VSi2N4 (P63/mmc), (0001) surface; r2SCAN; surface ionization energy: 5.6 eV
AgZnPS4 (Pna21); r2SCAN; rms displacement along one axis at 0 K (Ag): 0.053 Å; rms displacement along one axis at 0 K (Zn): 0.050 Å; rms displacement along one axis at 0 K (P): 0.046 Å; rms displacement along one axis at 0 K (S): 0.054 Å
Sr3CoRuO6 (#15); r2SCAN+U; field gradient Vzz (Co): -5.56 ×10²¹ V/m²; field gradient's asymmetry (Co): 0.78; quadrupole coupling size (Co): 56.5 MHz; highest NQR line (Co): 11.3 MHz; field gradient Vzz (Ru): 12.1 ×10²¹ V/m²; field gradient's asymmetry (Ru): 0.18
MnNi7 (#225); r2SCAN; states at the Fermi level per eV per atom of its element (Mn 3d): 0.22; states at the Fermi level per eV per atom of its element (Ni 3d): 0.92
BiMg2ZrO6 (#146); r2SCAN; electron mass (in the ab plane): 1.3 m_e; electron mass (along c): 1.4 m_e
cubic Ag (100) deposited on orthorhombic BeO2H2 (001); r2SCAN+rVV10 with HSE06 band edges (remark: this method failed a lab check: a barrier's change between two metals on one substrate); electron barrier: 2.50 eV; hole barrier: 5.11 eV
Mn2GeSe4 (#65); HSE06 (remark: not the ground state); lowest optical phonon at the zone centre (negative if imaginary): 71.12 cm⁻¹
Gd4Se3S4 (#12); HSE06; computed band gap: 2.6 eV